We ran r2SCAN+rVV10 on Ag2PbSnBr6 in R-3 and found that its mean Bader basin volume (Ag) is 19.9 Å³, its mean Bader basin volume (Pb) is 24.8 Å³, its mean Bader basin volume (Sn) is 22.9 Å³ and its mean Bader basin volume (Br) is 36.3 Å³.